Calculated properties

Compound & Space group & Method & Remark & Enthalpy of formation [eV atom⁻¹] & experiment \\
\hline
FeZr4Ru3Te4 & I-42m, #121 & r²SCAN+rVV10 & - & -0.73 & - \\
GaPbSb & I4mm & r²SCAN+rVV10 & - & 0.13 & - \\
Sc3AuGa3Ge2 & P-62m, #189 & LDA & - & -0.68 & - \\
CaC2-type lutetium dicarbide & I4/mmm, #139 & r²SCAN & - & -0.24 & formation enthalpy -117 kJ/mol (298 K) \\
BaVSbO6 & P312, #149 & PBEsol & - & -2.23 & - \\
Ba6Rh2Au & P-31m & r²SCAN & - & -0.34 & - \\
MoP & P63/mmc & vdW-DF2 & doubtful: it includes the strain energy of another functional's geometry & -0.31 & - \\
YCuSnS3 & P21/m, #11 & PBEsol & - & -1.12 & - \\
Hf2ZrVN4 & R3m, #160 & PBEsol & - & -1.67 & - \\
MoRu3 & P63/mmc, #194 & PET-OMAD-S (machine-learned potential) & - & -0.07 & - \\
Ga2Sn3 & I4/mmm, #139 & r²SCAN & - & 0.23 & - \\
CoReO4 & Cmmm, #65 & LAK & doubtful: it includes the strain energy of another functional's geometry & -1.59 & - \\